Simulation summary

We ran PBEsol on hexagonal Ta4ZrVN6 [No. 174] and found that its lowest Γ-point phonon frequency excluding acoustic modes (imaginary reported as negative) is 148.7 cm⁻¹, its phonon-induced electrical resistivity parallel to the basal plane at room temperature is 22.04 μΩ-cm, its ρph(300 K) along c is 18.12 μΩ-cm, its e-ph coupling constant is 0.234 and its electron MFP at room temperature is 14.41 nm.

We ran r2SCAN shifted to the HSE06 gap on orthorhombic Bi2CuSbS5 [No. 36] and found that its refractive index along the a axis at 589 nm is 4.98, its RI at 589 nm (along b) is 4.18 and its real part of the refractive index for E ∥ c at 589 nm is 4.13.

We ran HSE06 on the V_B^0 defect in tetragonal CaRu2BGe2 [No. 123] (24-atom cell, from the pure elements) (remark: doubtful: it includes the strain energy of another functional's geometry) and found that its defect formation energy is -0.81 eV.

When monoclinic Ba4SeS5 [No. 8] is calculated with r2SCAN (remark: doubtful), the hole conductivity effective mass (directional harmonic mean) is 0.814 m₀.

When orthorhombic Au2Cd [No. 71] is calculated with PBEsol, the speed of sound (shear waves, polycrystal) is 1.237 km s⁻¹ and the θD from the mean sound velocity is 160.1 K.

We ran HSE12s on kesterite Cu2ZnSnS4 (+1% uniaxial strain along [001]) and found that its lowest Γ-point phonon frequency excluding acoustic modes (imaginary reported as negative) is 75.70 cm⁻¹.

When trigonal CuSi3 [No. 164] is calculated with r2SCAN, the calculated Eg is 0.00 eV.

We ran r2SCAN+rVV10 shifted to the HSE06 gap on rhombohedral Pb4SnTeS4 [No. 160] and found that its zero-frequency electronic refractive index is 4.21, its high-frequency dielectric constant ε∞ is 17.7, its index of refraction n for 589 nm light is 5.22, its birefringence Δn at long wavelengths is 0.034, its birefringence (λ = 589 nm) is 0.153 and its lowest photon energy with direct absorption coefficient α_dir ≥ 1 μm⁻¹ is 0.79 eV.

We ran SCAN on trigonal Mg2CdP2 [No. 156] and found that its formation enthalpy is -0.55 eV/atom.

When monoclinic LiCuGa2Se2S2 [No. 5] (-1.2% biaxial strain in the (010) plane) is calculated with HSE06, the calculated Eg is 2.55 eV.

When tetragonal Co2NiPt [No. 119] is calculated with r2SCAN, the calculated Eg is 0.00 eV.

When orthorhombic Cr6FePt5 [No. 71] is calculated with PBEsol (remark: doubtful), the density is 14.61 g/cm3, the average distance from each atom to its closest neighbor is 2.572 angstrom, the cell length a is 3.677 angstrom, the unit-cell parameter b is 7.527 angstrom, the unit-cell edge length c is 11.03 angstrom and the ⟨dNN⟩ (Pt site, 8-fold coordination) is 2.608 angstrom.

When monoclinic CaNi2O4 [No. 12] is calculated with r2SCAN+U, the electron effective mass at 19° from c* is 1.6 m₀, the electron effective mass along b is 1.9 m₀ and the electron effective mass at 19° from the a axis is 7.9 m₀.

When B8 AlAs is calculated with r2SCAN, the √⟨u_c²⟩ of Al at 298 K is 0.095 angstrom, the rms displacement of Al perpendicular to c at 298 K is 0.101 angstrom, the √⟨u_c²⟩ of As at 298 K is 0.090 angstrom and the rms displacement of As perpendicular to c at 298 K is 0.080 angstrom.

When trigonal CdMn3S4 [No. 156] is calculated with r2SCAN+rVV10, the shear modulus is 16 GPa and the Young's modulus of elasticity is 45 GPa.

We ran r2SCAN on monoclinic ZrPd6Au2(100) [No. 12] (12.6 Å film) and found that its surface energy per unit area is 1.62 J m-2.

We ran HSE06 on the V_Ga defect in trigonal Mg2Ga2SeS4 [No. 164] and found that its (−1/−3) thermodynamic transition level above the valence band edge is 0.80 eV and its (−1/−3) thermodynamic transition level below the conduction band edge is 0.54 eV.

We ran r2SCAN on orthorhombic TbPt2Si [No. 62] and found that its unscreened Drude ħω_p is 2.77 eV, its minimum Drude plasma frequency over polarization directions is 2.33 eV, its lowest plasmon energy is 18.14 eV, its solar absorptance of an opaque sample is 48 %, its fraction of daylight transmitted by a 10-nm-thick film is 22 % and its hyperbolic bandwidth is 0.00 eV.

We ran r2SCAN+rVV10 on orthorhombic La3MgN [No. 65] and found that its Mg-site Vzz is 0.68 ×10²¹ V/m², its asymmetry parameter η of the Mg EFG tensor is 0.24, its Mg quadrupolar coupling constant CQ (absolute value) is 3.25 MHz, its highest ν_NQR(Mg) is 0.965 MHz, its N-site Vzz is 0.16 ×10²¹ V/m² and its asymmetry parameter η of the N EFG tensor is 0.32.

We ran r2SCANh on trigonal BiTeI [No. 156] (on the r2SCAN+rVV10 structure) and found that its calculated Eg is 1.86 eV. When BiTeI (P3m1) is measured, the optical gap is 0.45 eV (295 K, indirect edge, includes energy of participating phonon, absorption edge).

When monoclinic CsRbGe2F6 [No. 6] is calculated with PBEsol, the formation enthalpy is -2.47 eV/atom.

When monoclinic PbBAsS4 [No. 4] is calculated with HSE06, the calculated min. direct gap is 2.81 eV, the calculated E_gap with SO coupling is 2.46 eV and the calculated Eg^dir (with SOC) is 2.49 eV.

We ran r2SCAN on CuMg2InS4 [I-42m] and found that its pressure coefficient of the highest-frequency mode is 10.0 cm-1/GPa, its Grüneisen parameter of the highest-frequency mode is 1.84, its minimum mode Grüneisen parameter γ_min (ω ≥ 50 cm-1) is -0.6 and its volumetric elastic modulus is 66 GPa.

When orthorhombic BaLa [No. 65] is calculated with PBEsol, the lowest Γ-point phonon frequency excluding acoustic modes (imaginary reported as negative) is -34.07 cm⁻¹.